Pt3InSn5 [C2/c]; r2SCAN; magnetic moment per atom 0.00 μB per atom
MgFeC2O6 [R-3]; r2SCAN; magnetic moment per atom 0.40 μB per atom
K₂CdSnTe₂Se₂ [Fmm2, #42]; HSE06; magnetic moment per atom 0.00 μB per atom
TiW₂B₆ [R-3m, #166]; r2SCAN; magnetic moment per atom 0.00 μB per atom